With r2SCAN+U, we obtain for AcCrTeO6 (P312) a mean Bader charge (Cr) of 1.89 e, a mean Bader charge (Ac) of 2.44 e, a mean Bader charge (Te) of 3.41 e and a mean Bader charge (O) of -1.29 e.

Calculations on substitutional Cl on the O site in ilmenite LiNbO$_{3}$ with r2SCAN with HSE06 band edges yield a transition level above valence band (+1/0) of 3.99 eV.

Calculations on Cr1 O5 Ti2 (C2/c, monoclinic) with DFT-HSE06 yield a formation energy of -2.91 eV per atom.

Calculations on Br3 Cs2 F1 Pb1 (Immm, orthorhombic) with r2SCAN+rVV10 yield a hole mass (along b) of 0.19 m_e and a hole mass (along a) of 0.46 m_e.

With DFT-r2SCAN, we obtain for Bi1 Gd6 O12 (R$\bar{3}$, rhombohedral) (remark: metallic, and in good metals electrons carry most of the heat) a bulk over shear modulus of 2.73, a longitudinal sound speed of 5.20 km/s, a transverse sound speed of 2.58 km/s, a mean sound speed of 2.90 km/s, a Debye temperature of 354 K and a minimum lattice thermal conductivity of 0.97 W/(m K).

With r2SCAN+rVV10, we obtain for Ge1 Se2(010) surface (I2$_{1}$2$_{1}$2$_{1}$, orthorhombic) a surface energy of 0.34 J/m².

Calculations on Ba2 Bi4 Cd3 (Cmce, orthorhombic) with r2SCAN+rVV10 yield a shear modulus of 19.3 GPa, a Young's modulus of 50.1 GPa, a Poisson ratio of 0.30, a density of 8.49 g/cm³ and a hydrostatic bulk modulus of 41.4 GPa.

Calculations on B1 F5 Zn1 (C2/c, monoclinic) with DFT-r2SCAN yield a volume of 11.9 Å³ per atom.

Calculations on As6 Ca5 Si2 (Pbam, orthorhombic) with DFT-HSE06 yield a calculated least direct gap of 0.54 eV, a calculated band gap with spin-orbit coupling of 0.40 eV and a calculated least direct gap with spin-orbit coupling of 0.50 eV.

With DFT-r2SCAN, we obtain for Ba2 C3 F1 La1 O9 (P2$_{1}$/m, monoclinic) a mean on site force constant (Ba) of 98 N/m, a mean on site force constant (La) of 187 N/m, a mean on site force constant (C) of 894 N/m, a mean on site force constant (O) of 380 N/m and a mean on site force constant (F) of 58 N/m.

Calculations on Ir6 Ru1 W5 (Immm, orthorhombic) with DFT-r2SCAN yield a colour CIELAB (L*) of 82, a colour CIELAB (a*) of 0.00, a colour CIELAB (b*) of 0.00 and a colour CIELAB (C*) of 0.00.

With DFT-r2SCAN, we obtain for Fe4 Mn1 (I4/m, tetragonal) an absorption of a small sphere in water (400 to 700 nm) of 16 μm²/μm³ and an absorption of a small sphere in water (700 to 1350 nm) of 6.6 μm²/μm³.

Calculations on Cr1 In3 O6 (R$\bar{3}$, rhombohedral) with r2SCAN+U yield a formation energy of -2.04 eV per atom.

With DFT-r2SCAN, we obtain for Ge1 Mg4 Sn1 (P4/mmm, tetragonal) a calculated band gap of 0.23 eV.

Calculations on Cu2 O4 Sr1(101) surface (I4$_{1}$/a, tetragonal) (terminated by a half-occupied layer of Cu over Sr, from the bulk band edges) with DFT-r2SCAN yield a surface electron affinity of 3.42 eV.

Calculations on Cr1 N2 (P6$_{3}$/mmc, hexagonal) with DFT-r2SCAN yield a shear modulus of 250 GPa and a Young's modulus of 604 GPa.

Calculations on Ca3GaAlGe2 (Imm2) with DFT-r2SCAN yield an electrons per atom (filled shells, Ge 4s) of 1.5, a band centre from the Fermi level (filled shells, Ge 4s) of -8.56 eV, an electrons per atom (filled shells, Ge 4p) of 3.7 and a band centre from the Fermi level (filled shells, Ge 4p) of -2.29 eV.

Calculations on Au3 Bi2 K1 Rb2 (R$\bar{3}$m, rhombohedral) with DFT-HSE06 yield a volume of 34.8 Å³ per atom.

Calculations on Ba1 Ca1 K2 Sb2 (Pmc2$_{1}$, orthorhombic) with r2SCAN+rVV10 yield a mean Bader basin volume (K) of 25.4 Å³, a mean Bader basin volume (Ba) of 31.9 Å³, a mean Bader basin volume (Ca) of 17.2 Å³ and a mean Bader basin volume (Sb) of 65.3 Å³.

With r2SCAN+rVV10, we obtain for Ag1 K1 Se2 Te1 Zr1 (P2$_{1}$/m, monoclinic) a field gradient Vzz (K) of -0.43 ×10²¹ V/m², a field gradient's asymmetry (K) of 0.12, a quadrupole coupling size (K) of 0.622 MHz, a highest NQR line (K) of 0.312 MHz, a field gradient Vzz (Ag) of 0.84 ×10²¹ V/m² and a field gradient's asymmetry (Ag) of 0.12.

With DFT-r2SCAN, we obtain for Sc8 Si1 Te3 (Pm, monoclinic) a nearest neighbours (Sc–Si) of 2.74 Å and a nearest neighbours (Sc–Te) of 2.84 Å.

Calculations on Zr2Pt2Zn3 (C2/m) with DFT-r2SCAN yield a bulk modulus of 148 GPa.

With DFT-HSE06, we obtain for F vacancy migration in Ba1 F2 (fluorite-type, q = +1) a migration barrier (one hop, over the shortest distance, 3.10 Å) of 0.33 eV.

With DFT-r2SCAN, we obtain for Ba4OF6 (P42/nmc) an elastic constant (C11) of 84.0 GPa, an elastic constant (C12) of 39.7 GPa, an elastic constant (C13) of 45.5 GPa, an elastic constant (C33) of 80.2 GPa, an elastic constant (C44) of 23.6 GPa and an elastic constant (C66) of 18.4 GPa.

With DFT-r2SCAN, we obtain for Al1 C2 Nb2 Zr1 (R$\bar{3}$m, rhombohedral) a density of 6.42 g/cm³, an energy above competing phases of 21 meV/atom, a cohesive energy of 6.95 eV/atom and a states at Fermi level of 0.35 per eV per atom.

Calculations on In4 Y3 Zr1 (P4/mmm, tetragonal) with DFT-r2SCAN yield a log moment slope with log volume of 0.74 and a hydrostatic bulk modulus of 67.0 GPa.

With DFT-r2SCAN, we obtain for SrAg5Al7 (Imm2) a volume of 18.1 Å³ per atom.

With r2SCAN with HSE06's shift, we obtain for Si-N-B glass (22 at.% N and 9 at.% B, balance Si, ρ = 2.233 g/cm³) (remark: a learned potential made the glass; this method failed a lab check: refractive index) a refractive index at 633 nm of 3.554.

With r2SCAN+U, we obtain for Cl4 Cr1 Li1 (Imma, orthorhombic) a rms displacement at 298 K (Cl, a) of 0.115 Å, a rms displacement at 298 K (Cl, b) of 0.131 Å and a rms displacement at 298 K (Cl, c) of 0.130 Å.

With r2SCAN with HSE06 band edges, we obtain for substitutional In on the Cd site in As1 Cd1 Na1 (Pnma, orthorhombic) (growth conditions giving the lowest defect formation energy) a formation energy with Fermi level at valence band top (charge +1) of -0.28 eV and a formation energy with Fermi level at valence band top (charge 0) of -0.05 eV.